DFT results

r²SCAN with HSE06 band edges gives CrRh/a-HfO2 (remark: a learned potential made the glass; doubtful) a hole barrier of 3.531 eV.

r²SCAN+rVV10 with HSE06 band edges gives 1L BiOBr on a Ru(0001) electrode (remark: this method failed a lab check: a barrier's change between two contacts, against spectra) a hole barrier of 3.605 eV.

r²SCAN+rVV10 with HSE06 band edges predicts that a Cu(110)/Bi12SiO20(110) stack (remark: this method failed a lab check: a barrier's change between two metals on one substrate) has a hole barrier of 2.22 eV.

r²SCAN with HSE06 band edges gives BeCo/a-HfO2 (remark: a learned potential made the glass; doubtful) a hole barrier of 3.942 eV.

r²SCAN+rVV10 with HSE06 band edges predicts that R-3m Ti5Al2C3(0001) on R-3m Bi2Se3(0001) (remark: this method failed a lab check: a barrier's change between two metals on one substrate) has a hole barrier of 0.46 eV.

r²SCAN with HSE06 band edges gives Be3Bi/a-HfSiO4 (remark: a learned potential made the glass; doubtful) a hole barrier of 4.745 eV.

r²SCAN with HSE06 band edges predicts that Hf3Sc/a-HfSiO4 (remark: a learned potential made the glass; doubtful) has a hole barrier of 4.77 eV.

r²SCAN with HSE06 band edges predicts that Ni3Zr on amorphous HfSiO4 (remark: a learned potential made the glass; doubtful) has a hole barrier of 4.651 eV.

r²SCAN with HSE06 band edges predicts that largely disordered AuCr/a-Al2O3 (remark: a learned potential made the glass; doubtful) has a hole barrier of 4.19 eV.

r²SCAN with HSE06 band edges gives crystalline MoTaC2/a-Al2O3 (remark: a learned potential made the glass; doubtful) a hole barrier of 4.252 eV.

r²SCAN+rVV10 with HSE06 band edges gives 1L BiOI on a W(110) electrode (remark: this method failed a lab check: a barrier's change between two contacts, against spectra) a hole barrier of 2.628 eV.

r²SCAN with hybrid band edges predicts that a GaN channel with an a-Sr0.9Si0.1O1.1 dielectric (remark: a learned potential made the glass) has a hole barrier of 0.027 eV.

r²SCAN with HSE06 band edges gives largely disordered CuZr/a-HfO2, with 7 O/nm² at the interface (remark: a learned potential made the glass; doubtful) a hole barrier of 4.204 eV.

r²SCAN with HSE06 band edges gives crystalline Zr3Hf/a-HfO2 (remark: a learned potential made the glass; doubtful) a hole barrier of 4.296 eV.

r²SCAN with HSE06 band edges gives crystalline Ta3Ni/a-ZrO2, with 4.5 O/nm² at the interface (remark: a learned potential made the glass; doubtful) a hole barrier of 3.995 eV.

r²SCAN with hybrid band edges predicts that a 4H-SiC channel with an a-Zr0.6Si0.4O1.71N0.19 dielectric (remark: a learned potential made the glass) has a hole barrier of 1.942 eV.

r²SCAN with HSE06 band edges gives largely disordered TiZn/a-ZrO2 (remark: a learned potential made the glass; doubtful) a hole barrier of 4.17 eV.

r²SCAN with HSE06 band edges gives crystalline ZrAlN2/a-ZrO2 (remark: a learned potential made the glass; doubtful) a hole barrier of 4.344 eV.

r²SCAN with HSE06 band edges predicts that crystalline RuTa/a-ZrO2, with 4.5 O/nm² at the interface (remark: a learned potential made the glass; doubtful) has a hole barrier of 3.753 eV.

r²SCAN with HSE06 band edges predicts that largely disordered MoTl/a-ZrO2, with 2 O/nm² at the interface (remark: a learned potential made the glass; doubtful) has a hole barrier of 3.571 eV.

r²SCAN with HSE06 band edges gives Cu3W/a-ZrO2 (remark: a learned potential made the glass; doubtful) a hole barrier of 3.872 eV.